First-principles data

Calculations on AuPdZnZr in F-43m with PBEsol yield a volume of the conventional unit cell (16 atoms) of 266.9 Å³.